DFT results

TlCuS (P4/nmm, #129) by r²SCAN+rVV10 -> energy above competing phases 19 meV/atom
SrSiO₃ (Cm, #8) by DFT (PBE) -> energy above competing phases 39 meV/atom
LiAcSb₂Se (P4/nmm, #129) by r²SCAN+rVV10 -> energy above competing phases 36 meV/atom, states at Fermi level 0.32 per eV per atom
BaTa₂O₆ (P4/mmm, #123) by r²SCAN+rVV10 -> energy above competing phases 59 meV/atom
LiGeP (R3m, #160) by rev-vdW-DF2 -> energy above competing phases 31 meV/atom
ZrNb₂B₆ (P6/mmm, #191) by DFT (PBE) -> energy above competing phases 6 meV/atom, cohesive energy 7.23 eV/atom, states at Fermi level 0.26 per eV per atom
ordered Na₀.₅Li₀.₅YO₂ (C2, #5) by DFT (r2SCAN) -> energy above competing phases 24 meV/atom
Tl2BaHgF6 (R-3) by r²SCANh -> energy above competing phases 88 meV/atom
LaAs₂ (Cc, #9) by r²SCAN+rVV10 -> energy above competing phases 7 meV/atom
Hg(OH)F (Pmn2₁, #31) by optB86b-vdW -> energy above competing phases 50 meV/atom
LaTaN₃ (Pbam, #55) by DFT (r2SCAN) -> energy above competing phases 77 meV/atom
Ba₂La₃P₃H₄ (I4/mmm, #139) by DFT (r2SCAN) -> energy above competing phases 30 meV/atom